Calculated properties

When a free-standing 2D crystal of monoclinic thorium tritelluride (P2₁/m) (layer number N = 1) is calculated with rVV10, the cleavage energy Ecl is 0.4 J m⁻².
When rhombohedral BiFeO3 (R3c) (at 7.5 GPa) is calculated with DFT (PBE), the unit-cell edge length a is 5.543 Å, the c-axis lattice parameter is 13.48 Å, the density is 8.692 g cm⁻³, the mean distance to the closest neighbouring atom is 2.017 Å, the shortest bond length from O to its first coordination sphere is 1.938 Å and the distance from O to its farthest first-shell neighbor is 2.413 Å. In experiments on BiFeO3 (rhombohedral R3c) at ambient pressure, the density is 8.33 g/cm³ (powder, X-ray density, XRD Rietveld). In experiments on BiFeO3 (rhombohedrally distorted perovskite, R3c) at ambient pressure, a = 5.579, c = 13.869 Å (ceramic, 298 K).